First-principles data

Hf6NiGa2 [P-62m]
functional: PBEsol + SOC
electron-phonon resistivity at 300 K: 86.0 μΩ-cm

Y2RuAl4Ge2 [I4/mmm]
functional: r2SCAN
electron-phonon resistivity at 300 K: 36.0 μΩ-cm